Compound	Symmetry	System	Functional	Remark	Result
K2Zr(BO3)2	R-3m	electrons	HSE06 + spin-orbit coupling	-	Seebeck coefficient at 300 K (doping 1e+18 per cm³) -502 μV/K; Seebeck coefficient at 300 K (doping 1e+19 per cm³) -306 μV/K; Seebeck coefficient at 300 K (doping 1e+20 per cm³) -131 μV/K; Seebeck coefficient at 300 K (doping 1e+21 per cm³) -36 μV/K
rhombohedral TiMgN2	R-3m, rhombohedral	holes	r2SCAN + spin-orbit coupling	The undoped crystal's own electrons and holes change the coefficient by 10 μV/K or more up to 10¹⁸ per cm³ at 600 K and up to 10¹⁹ at 900 K, and the second set's often at heavier doping and lower temperature too. Those values hang on the gap, and on giving electrons and holes the same relaxation time. r2SCAN usually makes a gap too narrow. HSE06 gives these bands a gap of 1.27 eV	Seebeck coefficient at 300 K (doping 1e+18 per cm³) 491 μV/K; Seebeck coefficient at 300 K (doping 1e+19 per cm³) 297 μV/K; Seebeck coefficient at 300 K (doping 1e+20 per cm³) 126 μV/K; Seebeck coefficient at 300 K (doping 1e+21 per cm³) 58 μV/K
AgHg2InSe4	Cm	electrons	HSE06 + spin-orbit coupling	-	Seebeck coefficient at 300 K (doping 1e+18 per cm³) -139 μV/K; Seebeck coefficient at 300 K (doping 1e+19 per cm³) -49 μV/K
triclinic C6H6CdINO3	P-1, triclinic	holes	r2SCAN + spin-orbit coupling	The holes are so heavy that they may hop rather than move in bands, which the calculation assumes	Seebeck coefficient at 300 K (doping 1e+18 per cm³) 723 μV/K; Seebeck coefficient at 300 K (doping 1e+19 per cm³) 525 μV/K; Seebeck coefficient at 300 K (doping 1e+20 per cm³) 325 μV/K; Seebeck coefficient at 300 K (doping 1e+21 per cm³) 111 μV/K
orthorhombic tin(II) tetraborate	Pmn2_1, orthorhombic	electrons	r2SCAN + spin-orbit coupling	-	Seebeck coefficient at 300 K (doping 1e+18 per cm³) -442 μV/K; Seebeck coefficient at 300 K (doping 1e+19 per cm³) -249 μV/K; Seebeck coefficient at 300 K (doping 1e+20 per cm³) -91 μV/K
AgTaF6	P-31c	holes	r2SCAN + spin-orbit coupling	The holes are so heavy that they may hop rather than move in bands, which the calculation assumes	Seebeck coefficient at 300 K (doping 1e+18 per cm³) 806 μV/K; Seebeck coefficient at 300 K (doping 1e+19 per cm³) 608 μV/K; Seebeck coefficient at 300 K (doping 1e+20 per cm³) 410 μV/K; Seebeck coefficient at 300 K (doping 1e+21 per cm³) 212 μV/K
monoclinic Sr3B2S6	C2/c, monoclinic	electrons	r2SCAN + spin-orbit coupling	-	Seebeck coefficient at 300 K (doping 1e+18 per cm³) -635 μV/K; Seebeck coefficient at 300 K (doping 1e+19 per cm³) -438 μV/K; Seebeck coefficient at 300 K (doping 1e+20 per cm³) -247 μV/K; Seebeck coefficient at 300 K (doping 1e+21 per cm³) -81 μV/K
chalcopyrite SnCdSb2	-	holes	r2SCAN + spin-orbit coupling	The undoped crystal's own electrons and holes change the coefficient by 10 μV/K or more up to 10¹⁹ per cm³ at 300 K, up to 10¹⁹ at 600 K and up to 10²⁰ at 900 K, and the second set's often at heavier doping and lower temperature too. Those values, of which some even have their sign reversed, hang on the gap, and on giving electrons and holes the same relaxation time. r2SCAN usually makes a gap too narrow	Seebeck coefficient at 300 K (doping 1e+18 per cm³) 20 μV/K; Seebeck coefficient at 300 K (doping 1e+19 per cm³) 173 μV/K; Seebeck coefficient at 300 K (doping 1e+20 per cm³) 68 μV/K
orthorhombic Ca4CN4	Pnma, orthorhombic	holes	HSE06 + spin-orbit coupling	-	Seebeck coefficient at 300 K (doping 1e+18 per cm³) 704 μV/K; Seebeck coefficient at 300 K (doping 1e+19 per cm³) 506 μV/K; Seebeck coefficient at 300 K (doping 1e+20 per cm³) 307 μV/K; Seebeck coefficient at 300 K (doping 1e+21 per cm³) 112 μV/K
trigonal Zr2N2S	P-3m1, trigonal	holes	r2SCAN + spin-orbit coupling	The undoped crystal's own electrons and holes change the coefficient by 10 μV/K or more up to 10¹⁸ per cm³ at 900 K, and the second set's often at heavier doping and lower temperature too. Those values hang on the gap, and on giving electrons and holes the same relaxation time. r2SCAN usually makes a gap too narrow. HSE06 gives these bands a gap of 1.42 eV	Seebeck coefficient at 300 K (doping 1e+18 per cm³) 400 μV/K; Seebeck coefficient at 300 K (doping 1e+19 per cm³) 211 μV/K; Seebeck coefficient at 300 K (doping 1e+20 per cm³) 72 μV/K; Seebeck coefficient at 300 K (doping 1e+21 per cm³) 27 μV/K